First-principles data

| compound | functional | remark | total dielectric constant (electronic + ionic) |
|---|---|---|---|
| a-Si–P–B–O (19.7 at.% Si, 7.9 at.% P, 5.3 at.% B and 67.1 at.% O) | r2SCAN | a learned potential made the glass | 4.129 |